Computed values

| formula | symmetry | theory | result |
|---|---|---|---|
| monoclinic Ti₅MgN₆ | C2/m | r²SCAN | unit cell volume (Z = 2) 227.8 Å³ |
| tetragonal HgCdSSe | I-4m2 | r²SCAN | unit cell volume 880.0 Å³; number of atoms in the cell 32 |